Computed values

GdB3O6 (gadolinium metaborate) in C2/m by HSE06, on the structure from r²SCAN => electronic dielectric constant 2.73
Sr2SBr2 in P-3m1 by r²SCAN+rVV10 => electron DOS mass mde 1.5 m0, effective conduction band density of states (300 K) 4.4e+19 per cm³, energy separation to the next conduction band 1.98 eV, effective hole mass 1.4 m0, density of states effective mass of holes 1.4 m0, effective density of states in the valence band at 300 K 4e+19 per cm³
RuB2 in Pmmn, (001) surface, ending in Ru over 2 B by r²SCAN => Δz of surface Ru (positive away from the slab center) -0.11 angstrom
wurtzite AlN in P63mc, C on Al's site by HSE => donor level (+/0) above Ev 3.97 eV, donor level (+/0) below Ec 1.63 eV, acceptor level (0/−) above Ev 4.04 eV, acceptor level (0/−) below Ec 1.56 eV
In0.1875Al0.8125N/In0.125Ga0.875N heterojunction on GaN(0001) by HSE06 + spin-orbit coupling => CBM of In0.125Ga0.875N relative to In0.1875Al0.8125N -0.662 eV, calculated energy gap of In0.1875Al0.8125N 3.668 eV, calculated energy gap of In0.125Ga0.875N 2.746 eV
MgNbCoIr in F-43m by r²SCAN => DOS(EF) 0.41 per eV per atom
NbVS3 in P321 by r²SCAN+rVV10 => volume per atom 17 A^3/atom
BaMg4Zn9 in I4/mcm by r²SCAN => EFG tensor eigenvalue Vzz for Ba -1.83 ×10²¹ V/m², quadrupole asymmetry parameter for barium 0.00, size of the Ba NMR quadrupolar coupling CQ 10.5 MHz, frequency of the uppermost Ba NQR line 5.24 MHz, EFG tensor eigenvalue Vzz for Mg -0.73 ×10²¹ V/m², quadrupole asymmetry parameter for magnesium 0.20
ScMn2Sn2 in I4/mmm by r²SCAN => R(450 nm) 45 %, R(550 nm) 48 %, R(633 nm) 50 %, R(650 nm) 51 %
non-crystalline O0.6364Zr0.1818Al0.1818, point defect Hf_Zr, site-averaged by HSE (remark: this method missed its lab check; a learned potential made the glass; only 2 of 6 sites gave a value) => vertical charge transition level above the VBM, charge -1 to 0 3.64 eV, vertical charge transition level below the CBM, charge -1 to 0 1.38 eV
RbPb2Br5 in I4/mcm by vdW-DF2 => a 8.783 angstrom, c-axis lattice parameter 14.806 angstrom; vs experimental value: a = 8.43, c = 14.5 Å (K3_4)
bcc W(111)/rhombohedral YOF(0001) by r²SCAN+rVV10 with HSE06 band edges (remark: this method failed a lab check: a barrier's change between two metals on one substrate) => Schottky barrier height for electrons 2.10 eV, Schottky barrier height for holes 4.56 eV